DFT results

crystal & space group & functional & conventional cell volume [Å³] & number of atoms in the cell & volume per atom [Å³] \\
\hline
C8H8Br2F2 & P2_1/c & r2SCAN+rVV10 & 430.4 & 40 & 10.76 \\